First-principles data

Calculations on cubic intermetallic Ti6IrIn in Pm-3, cubic with DFT-r2SCAN yield an average Bader charge of Ti of 0.78 e, an average Bader charge of Ir of -3.01 e and an average Bader charge of In of -1.68 e.
With DFT-r2SCAN, we obtain for DyPtAl in Pnma an average Bader charge of Dy of 1.59 e, an average Bader charge of Pt of -3.10 e and an average Bader charge of Al of 1.51 e.
With r2SCAN+rVV10, we obtain for La8GeSb5 in I-4 an average Bader charge of La of 1.33 e, an average Bader charge of Ge of -1.92 e and an average Bader charge of Sb of -1.74 e.
Calculations on monoclinic calcium bismuth oxide CaBi2O4 in C2/c, monoclinic with DFT-r2SCAN yield an average Bader charge of Ca of 1.62 e, an average Bader charge of Bi of 1.77 e and an average Bader charge of O of -1.29 e.
Calculations on tetragonal intermetallic MgPd5Ag2 in I4/mmm, tetragonal with DFT-r2SCAN yield an average Bader charge of Mg of 1.62 e, an average Bader charge of Pd of -0.37 e and an average Bader charge of Ag of 0.12 e.
Calculations on rhombohedral cesium cobalt chloride Cs3Co2Cl8 in R-3m, rhombohedral with r2SCAN+U+rVV10 yield an average Bader charge of Cs of 0.88 e, an average Bader charge of Co of 1.31 e and an average Bader charge of Cl of -0.66 e.
Calculations on tetragonal yttrium rhodium zinc germanide Y2Rh5ZnGe2 in P4/mbm, tetragonal with DFT-r2SCAN yield an average Bader charge of Y of 1.73 e, an average Bader charge of Rh of -0.76 e, an average Bader charge of Zn of 0.24 e and an average Bader charge of Ge of 0.05 e.
Calculations on orthorhombic intermetallic Ba2Zn3Sn in Fmmm, orthorhombic with DFT-r2SCAN yield an average Bader charge of Ba of 1.22 e, an average Bader charge of Zn of -0.45 e and an average Bader charge of Sn of -1.10 e.